Calculated properties

| crystal | space group | case | method | remark | result |
|---|---|---|---|---|---|
| AuCa6Zn5(100) surface | Cmmm, #65 | 7.7 Å film | PBEsol | - | work function 3.13 eV |
| AgAlHg2S4 | I-42m, #121 | strontium-for-silver substitution, in the growth that favours it most | r²SCAN with HSE06 band edges | - | formation energy with Fermi level at valence band top (charge +1) -0.21 eV; formation energy with Fermi level at valence band top (charge 0) 1.34 eV |
| Rb2Sc2Se6U | C2/m, #12 | - | r²SCAN+rVV10 | - | electron effective mass 14.00 m_e |
| Al6CuGa | P4/mmm, #123 | - | r²SCAN | - | elastic constant (C11) 140 GPa; elastic constant (C12) 70.0 GPa; elastic constant (C13) 72.7 GPa; elastic constant (C33) 136 GPa; elastic constant (C44) 36.8 GPa; elastic constant (C66) 35.6 GPa |
| Pd2Sc3Zn | P4/mmm, #123 | - | r²SCAN | - | lowest optical phonon at the zone centre (negative if imaginary) 85.75 cm⁻¹ |
| O6Si2VZn | C2/c, #15 | - | r²SCAN+U | - | mean spins with what they induce (V) 3 μB |
| Ca2YNbO6 | C2/m | - | r²SCAN | - | electron density of states mass 1.2 m_e; effective density of conduction states at 300 K 3.3e+19 per cm³; distance to the next conduction band 0.30 eV; hole mass 4.1 m_e; hole density of states mass 5.2 m_e; effective density of valence states at 300 K 3e+20 per cm³ |
| P5Y | P2_1/m, #11 | - | GW (G₀W₀@r²SCAN) | - | calculated band gap 0.78 eV |
| BiInS3 | P2_1/m, #11 | sulfur on the indium site | HSE06 | - | transition level above valence band (+1/0) 0.96 eV; transition level below conduction band (+1/0) 1.01 eV; transition level above valence band (0/-1) 1.01 eV; transition level below conduction band (0/-1) 0.96 eV |
| a-Al0.62Y0.21Hf0.17O1.585 | - | - | r²SCAN+rVV10 | a learned potential made the glass | density 4.952 g/cm³; Young's modulus 141.161 GPa; mean coordination of the cations 5.276; mean bond length 2.005 Å; formation energy -3.458 eV/atom |
| Nb(110) deposited on Ta-terminated Ta2AlC(0001) | - | - | r²SCAN+rVV10 | - | spacing 2.45 Å |
| CdHgS5Zn3 | R3m, #160 | - | PBEsol | - | elastic Debye temperature 262.7 K |
| I6LiRb2V | C2/m, #12 | - | r²SCAN+U+rVV10 | - | mean Bader basin volume (Rb) 30.2 Å³; mean Bader basin volume (Li) 4.2 Å³; mean Bader basin volume (V) 11.7 Å³; mean Bader basin volume (I) 48.6 Å³ |
| Ca3Ge3Zn | C2/m, #12 | - | r²SCAN | - | bulk modulus 54 GPa |
| Heusler CuAuZn2 | Fm-3m | - | r²SCAN | - | states at Fermi level with spin-orbit coupling 0.24 per eV per atom |
| PS2F | Pnna | - | r²SCAN+rVV10 | - | hole mass (along a) 0.31 m_e; hole mass (along c) 4.6 m_e; hole mass (along b) 7.0 m_e |
| InRb | R-3m, #166 | - | r²SCAN | - | volume 56.0 Å³/atom |
| Be3Mn4O12Si3Te | P-43n, #218 | - | r²SCAN+U shifted to the HSE06 gap | - | refractive index at long wavelengths 1.80; electronic permittivity 3.24; refractive index at 589 nm 1.84; Abbe number 30; onset of direct absorption at 1 per μm 4.54 eV; calculated onset above band gap 0.11 eV |
| Cs3ZnBr5 | I4/mcm | (101) surface | r²SCAN+rVV10 | - | surface energy 0.24 J/m2 |
| Ca2O8Sn3 | C2/m, #12 | -1% uniaxial strain along [010] | r²SCAN | - | volume 13.8 Å³/atom |
| ClH2N3Sr6 | P-3m1, #164 | - | r²SCAN | - | electron density of states mass 1.9 m_e; effective density of conduction states at 300 K 6.4e+19 per cm³; distance to the next conduction band 0.03 eV; hole mass 17 m_e; hole density of states mass 26 m_e; effective density of valence states at 300 K 3.3e+21 per cm³ |
| HfMnRhTi | P4mm, #99 | - | LDA | without LO-TO splitting | highest zone-center phonon 329 cm-1 |
| PtRh5Te8 | F-43m, #216 | - | r²SCAN | - | bulk modulus 103 GPa |
| BaBe4Li2O6 | P4/ncc, #130 | - | r²SCAN | - | electron mass (in the ab plane) 1.2 m_e; electron mass (along c) 4.1 m_e |
| monoclinic ZrO2 | P21/c | As on Zr's site | HSE06 | - | transition level above valence band (+1/-1) 2.33 eV; transition level below conduction band (+1/-1) 2.92 eV |
| AgPS4Zn | Pna2_1, #33 | silver on the zinc site, in the growth that favours it most | r²SCAN with HSE06 band edges | further charges may be stable | formation energy with Fermi level in mid gap -0.32 eV |
| monolayer MoSSe (S side down) on TiN(100) | - | - | r²SCAN+rVV10 | - | unrelaxed work of separation 0.789 J/m²; spacing 2.89 Å; work function of the contact 2.87 eV; change of vacuum level on adding the sheet 0.975 eV |
| AsPd4Sb | Cmc2_1, #36 | - | r²SCAN | - | permittivity at 633 nm (ε1) -5.5; permittivity at 633 nm (ε2) 19 |
| MoNbTa2 | F-43m, #216 | - | r²SCAN | - | calculated band gap with spin-orbit coupling 0.00 eV |
| Hf on an AlGaAs2(110) substrate | - | - | r²SCAN with HSE06 band edges | this method failed a lab check: a barrier's change between two contacts on one III–V crystal; this method failed a lab check: a barrier's change between two nitrides or other such compounds on Si or Ge | electron barrier 0.69 eV; hole barrier 1.05 eV |
| FeGaIrNb | F-43m, #216 | - | r²SCAN | - | largest spin moment within a sphere 2.31 μB |
| CuO4Pr2 | Cmce, #64 | - | HSE06 | 4f levels left out | calculated least direct gap 3.52 eV |